| formula | space group | theory | temperature derivative of thermal pressure in the a direction at 300 K [MPa/K] | temperature derivative of thermal pressure in the b direction at 300 K [MPa/K] | c-axis thermal pressure coefficient at 300 K [MPa/K] |
|---|---|---|---|---|---|
| Ru | P63/mmc | r2SCAN | 8.5 | 8.5 | 7.0 |